Computed values

SnIn2F6 [C2/m, monoclinic] was studied in DFT-PBEsol, where its unit cell volume (18 atoms) equals 325.5 Å³ and its volume per atom equals 18.08 Å³.
Within DFT (r2SCAN), Co4Mn8Si3Ge [P-43m, cubic] (remark: doubtful) is found to have a unit cell volume of 183.0 Å³ and a number of formula units Z of 1.
Within revPBE, SnPb3S2Se2 [Pmmm, orthorhombic] is found to have a conventional cell volume (8 atoms) of 231.0 Å³ and a volume per atom of 28.88 Å³.
Within EAM (force field), Al2Ni3CuTi2 [P-4m2, tetragonal] is found to have a cell volume (8 atoms) of 112.4 Å³.
Within DFT (r2SCAN), La2SrO4 [Fd-3m, cubic] is found to have a cell volume V of 1099 Å³ and a number of atoms in the cell of 56.
Within DFT (LDA), iron monosilicide [P6/mmm, hexagonal] is found to have a volume of the conventional unit cell (6 atoms) of 74.12 Å³.
Within PBE+D4+U, AgBiO2 [P4mm] is found to have a volume of the conventional unit cell of 60.07 Å³ and a number of atoms in the cell of 4.
ordered AgMg0.5Zn0.5As [P-4m2, tetragonal] was studied in HSE12s, where its unit cell volume equals 122.4 Å³ and its number of atoms in the cell equals 6.
PtCo4Fe5 [P4/mmm, tetragonal] was studied in MACE-MPA-0 (machine-learned potential), where its unit-cell volume (10 atoms) equals 121.6 Å³ and its volume per atom equals 12.16 Å³.
Within r²SCAN+rVV10, ordered HgTe0.8S0.2 [R3m, rhombohedral] is found to have a unit cell volume (hexagonal axes) of 984.9 Å³ and a number of atoms in the cell of 30.
Ta8Nb3Ge3C6As3 [C2/m] was studied in DFT (r2SCAN), where its unit-cell volume (Z = 4) equals 1311 Å³ and its volume per atom equals 14.25 Å³.
MgTe [Cmc21] was studied in DFT-PBEsol, where its volume of the conventional unit cell (Z = 4) equals 267.1 Å³.
MgSr2O2Cl2 [I4/mmm, tetragonal] was studied in r²SCAN+rVV10, where its volume of the conventional unit cell (14 atoms) equals 247.5 Å³.
Be2Hf [P6/mmm, hexagonal] was studied in DFT-PBEsol, where its unit cell volume equals 38.49 Å³ and its number of atoms in the cell equals 3.
Within GFN1-xTB (tight binding), B5Al2P4As3 [R3m, rhombohedral] is found to have a unit cell volume (hexagonal axes, 42 atoms) of 624.8 Å³.
C4H10Se [P21] was studied in HSE06+D3(BJ), where its unit cell volume equals 279.2 Å³, its number of formula units Z equals 2 and its volume per atom equals 9.306 Å³.
Within PBEsol+SOC, InZn2Au2 [P4/mbm, tetragonal] is found to have a unit cell volume (10 atoms) of 174.3 Å³.
Within rVV10, C2H12Ga2N2 [P2_1/c, monoclinic] is found to have a volume of the unit cell (36 atoms) of 340.9 Å³.
Within DFT (r2SCAN), In2CaSe4 [I422, tetragonal] is found to have a conventional cell volume (Z = 2) of 391.9 Å³.
Zr2O [P-3m1, trigonal] was studied in PET-OMAD-S (machine-learned potential), where its cell volume (Z = 1) equals 46.67 Å³.
Within DFT (r2SCAN), SnZn3Rh4 [R-3m, rhombohedral] is found to have a unit cell volume (hexagonal axes, Z = 3) of 338.6 Å³.
Within SevenNet-0 (machine-learned potential), Ni2PtPd [Pmmm] is found to have a cell volume V of 53.36 Å³ and a number of formula units Z of 1.
Within SevenNet-l3i5 (machine-learned potential), HoP [Fm-3m] (remark: not the ground state) is found to have a unit cell volume of 179.4 Å³, a number of atoms in the cell of 8 and a volume per atom of 22.42 Å³.
Within DFT-PBE, WC-type VN [P-6m2] is found to have a unit-cell volume (2 atoms) of 17.24 Å³ and a volume per atom of 8.622 Å³.
Ba2SiMnS6 [P-3m1, trigonal] was studied in MACE-MPA-0 (machine-learned potential), where its conventional cell volume equals 226.0 Å³ and its number of formula units Z equals 1.
Hg3SbS4 [P-43m] was studied in DFT-PBEsol, where its cell volume equals 219.5 Å³, its number of formula units Z equals 1 and its volume per atom equals 27.44 Å³.
Within r²SCAN+rVV10, Au2GdKSb2 [P-3m1, trigonal] is found to have a unit cell volume of 166.4 Å³ and a number of formula units Z of 1.
Within DFT-PBE, Cs2CaTiSe4 [Fddd] is found to have a unit cell volume of 2640 Å³ and a number of formula units Z of 8.
Within MS2, gamma-TiAl [P4/mmm] is found to have a unit cell volume of 32.04 Å³, a number of formula units Z of 1 and a volume per atom of 16.02 Å³.
Within DFT (r2SCAN), Ni12La2P7 [P-6, hexagonal] is found to have a cell volume of 269.4 Å³ and a number of atoms in the cell of 21.
Within hybrid DFT (HSE06), PbBa4At4 [C2/m, monoclinic] is found to have a volume of the unit cell of 972.6 Å³, a number of formula units Z of 2 and a volume per atom of 54.03 Å³.
Within DFT (r2SCAN), Au2Ag8InSn [P-1] is found to have a volume of the conventional unit cell (12 atoms) of 218.1 Å³ and a volume per atom of 18.18 Å³.